Computed values

Task: estimate the r²SCAN result for Ba10N5ClF4 [R-3m].
Answer: principal EFG component Vzz at the Cl site 1.83 ×10²¹ V/m², Cl quadrupolar asymmetry parameter ηQ 0.00, modulus of the chlorine nuclear quadrupole coupling e²Qq/h 3.62 MHz and highest zero-field quadrupole resonance frequency of the Cl nuclei 1.81 MHz

Q: What does r²SCAN+rVV10 give for CaLa2YSb4 [P2/m]?
A: The principal EFG component Vzz at the Ca site is -0.06 ×10²¹ V/m², the Ca quadrupolar asymmetry parameter ηQ is 0.77, the modulus of the calcium nuclear quadrupole coupling e²Qq/h is 0.061 MHz, the highest zero-field quadrupole resonance frequency of the Ca nuclei is 0.012 MHz, the principal EFG component Vzz at the Y site is -0.40 ×10²¹ V/m² and the Y quadrupolar asymmetry parameter ηQ is 0.36.

Task: estimate the r²SCAN result for CuPdSbS3 [P212121].
Answer: principal EFG component Vzz at the Cu site 1.83 ×10²¹ V/m², Cu quadrupolar asymmetry parameter ηQ 0.58, modulus of the copper nuclear quadrupole coupling e²Qq/h 9.71 MHz, highest zero-field quadrupole resonance frequency of the Cu nuclei 5.12 MHz, principal EFG component Vzz at the Sb site -23.8 ×10²¹ V/m² and Sb quadrupolar asymmetry parameter ηQ 0.34

Task: estimate the r²SCAN+rVV10 result for SrNiBi2 [P4/nmm].
Answer: principal EFG component Vzz at the Sr site -1.86 ×10²¹ V/m², Sr quadrupolar asymmetry parameter ηQ 0.00, modulus of the strontium nuclear quadrupole coupling e²Qq/h 13.7 MHz, highest zero-field quadrupole resonance frequency of the Sr nuclei 2.29 MHz, principal EFG component Vzz at the Ni site 0.29 ×10²¹ V/m² and Ni quadrupolar asymmetry parameter ηQ 0.00

Q: What does r²SCAN+rVV10 give for (N2H6)Cl2 [Pa-3]?
A: The principal EFG component Vzz at the N site is 8.25 ×10²¹ V/m², the N quadrupolar asymmetry parameter ηQ is 0.00, the modulus of the nitrogen nuclear quadrupole coupling e²Qq/h is 4.08 MHz, the highest zero-field quadrupole resonance frequency of the N nuclei is 3.06 MHz, the principal EFG component Vzz at the H site is 2.24 ×10²¹ V/m² and the H quadrupolar asymmetry parameter ηQ is 0.09.

Q: What does r²SCAN give for VPd6Zn [P4/mmm]?
A: The principal EFG component Vzz at the V site is 1.89 ×10²¹ V/m², the V quadrupolar asymmetry parameter ηQ is 0.00, the modulus of the vanadium nuclear quadrupole coupling e²Qq/h is 2.38 MHz, the highest zero-field quadrupole resonance frequency of the V nuclei is 0.509 MHz, the principal EFG component Vzz at the Zn site is 0.69 ×10²¹ V/m² and the Zn quadrupolar asymmetry parameter ηQ is 0.00.

Task: estimate the r²SCAN result for Ta3NbPt [P21/m].
Answer: principal EFG component Vzz at the Nb site 5.32 ×10²¹ V/m², Nb quadrupolar asymmetry parameter ηQ 0.52, modulus of the niobium nuclear quadrupole coupling e²Qq/h 41.2 MHz and highest zero-field quadrupole resonance frequency of the Nb nuclei 6.71 MHz

Q: What does r²SCAN give for La2Rh5C3 [P4/mbm]?
A: The principal EFG component Vzz at the La site is 3.60 ×10²¹ V/m², the La quadrupolar asymmetry parameter ηQ is 0.54, the modulus of the lanthanum nuclear quadrupole coupling e²Qq/h is 17.9 MHz and the highest zero-field quadrupole resonance frequency of the La nuclei is 3.73 MHz.

Task: estimate the r²SCAN result for La21Co8Sn7C12 [Fm-3m].
Answer: principal EFG component Vzz at the Co site -1.62 ×10²¹ V/m², Co quadrupolar asymmetry parameter ηQ 0.00, modulus of the cobalt nuclear quadrupole coupling e²Qq/h 16.5 MHz, highest zero-field quadrupole resonance frequency of the Co nuclei 3.53 MHz, principal EFG component Vzz at the C site 0.79 ×10²¹ V/m² and C quadrupolar asymmetry parameter ηQ 0.96

Task: estimate the r²SCAN result for Pd7Cu4Sn [P-3m1].
Answer: principal EFG component Vzz at the Sn site -4.14 ×10²¹ V/m² and Sn quadrupolar asymmetry parameter ηQ 0.00

Task: estimate the r²SCAN result for Zr2Mn3Ir [R-3m].
Answer: principal EFG component Vzz at the Zr site -2.06 ×10²¹ V/m², Zr quadrupolar asymmetry parameter ηQ 0.15, modulus of the zirconium nuclear quadrupole coupling e²Qq/h 8.76 MHz, highest zero-field quadrupole resonance frequency of the Zr nuclei 2.62 MHz, principal EFG component Vzz at the Mn site -3.61 ×10²¹ V/m² and Mn quadrupolar asymmetry parameter ηQ 0.36

Q: What does r²SCAN give for LaNiRhGaSn [P4/nmm]?
A: The principal EFG component Vzz at the Sn site is -4.30 ×10²¹ V/m² and the Sn quadrupolar asymmetry parameter ηQ is 0.00.